First-principles data

1. monoclinic ReMoTaCsTe$_3$ [P2$_1$/m, monoclinic]: r²SCAN volume of the conventional unit cell (Z = 2) 429.1 Å³, volume per atom 30.65 Å³
2. cubic InNi$_2$Ti [Fm$\bar{3}$m, cubic]: r²SCAN unit cell volume (16 atoms) 223.8 Å³, volume per atom 13.99 Å³
3. trigonal Zn$_2$LaP$_2$ [P$\bar{3}$m1, trigonal]: r²SCAN cell volume (5 atoms) 100.3 Å³
4. rhombohedral Mn$_7$Cl$_{12}$ [R$\bar{3}$, rhombohedral]: r²SCAN cell volume (hexagonal axes) 1296 Å³, number of formula units Z 3
5. monoclinic ordered Si$_{0.25}$Ge$_{0.75}$O$_2$ [C2, monoclinic]: PBEsol unit cell volume 353.7 Å³, number of atoms in the cell 24
6. fcc Au: PBE unit cell volume 71.82 Å³, number of atoms in the cell 4
7. trigonal AlSc$_2$N$_3$ [P$\bar{3}$m1, trigonal]: PBEsol volume of the conventional unit cell 61.22 Å³, number of atoms in the cell 6
8. orthorhombic Pb$_2$Ca [Pnma, orthorhombic]: PET-MAD-S 1.6 (machine-learned potential) unit-cell volume 740.2 Å³, number of atoms in the cell 24, volume per atom 30.84 Å³